Computed values

| Crystal | Method | Remark | Result |
|---|---|---|---|
| film of Pb (111) on MgTiO₃ (0001) | r2SCAN+rVV10 with HSE06 band edges | - | electron barrier 1.43 eV |
| trigonal Tm₂O₂S (0001) covered by tetragonal CuMnAs (100) | r2SCAN+rVV10 with HSE06 band edges | this method failed a lab check: a barrier's change between two metals on one substrate; 4f levels left out | electron barrier 1.83 eV; hole barrier 2.30 eV |